- monoclinic In3AlN3As (#8): HSE ⟨dNN⟩ (N site, 4-fold coordination) 2.137 Å